DFT results

According to HSE06+D3(BJ), V₂Mg₂I₃Br₅ (space group Cm) (remark: not the ground state) has a volume of the unit cell (24 atoms) of 661.8 Å³ and a volume per atom of 27.58 Å³.
According to MACE-MPA-0 (machine-learned potential), In₄Ag₃ (space group I4/mmm) has a cell volume (14 atoms) of 319.8 Å³.
According to r2SCAN meta-GGA, Zn₁₆S₁₅F (space group I4̄3m) has a unit cell volume of 1240 Å³, a number of formula units Z of 2 and a volume per atom of 19.38 Å³.
At the SevenNet-0 (machine-learned potential) level, hexagonal Y₂O₃ (space group P3̄m1) shows a unit cell volume of 69.57 Å³, a number of atoms in the cell of 5 and a volume per atom of 13.91 Å³.
According to revPBE+D3(BJ), RbO₃I (space group R3m) has a unit cell volume (hexagonal axes, 15 atoms) of 291.2 Å³ and a volume per atom of 19.41 Å³.
According to r2SCAN meta-GGA, LiTl4F5 (space group I4/m) has a volume of the conventional unit cell (Z = 2) of 364.2 Å³ and a volume per atom of 18.21 Å³.
According to r2SCAN meta-GGA, ZnAlSbS (space group R3m) has a volume of the unit cell (hexagonal axes) of 296.3 Å³, a number of formula units Z of 3 and a volume per atom of 24.69 Å³.
According to EAM (force field), Al₅Mo (space group P6₃22) has a unit cell volume of 204.5 Å³ and a number of atoms in the cell of 12.
According to r2SCAN+rVV10, AuNa₂K₃P₂ (space group P6₃/mmc) has a cell volume V of 450.4 Å³ and a number of formula units Z of 2.
According to PET-OMat-S (machine-learned potential), CaCd3F8 (space group Pm-3m) has a volume of the unit cell (12 atoms) of 166.2 Å³.
At the r2SCAN meta-GGA level, CdHg₂F₆ (space group P4₂/mnm) shows a cell volume of 291.1 Å³, a number of atoms in the cell of 18 and a volume per atom of 16.17 Å³.
At the r2SCAN meta-GGA level, MgLa₂P₂ (space group P4/mbm) shows a unit cell volume of 244.3 Å³ and a number of formula units Z of 2.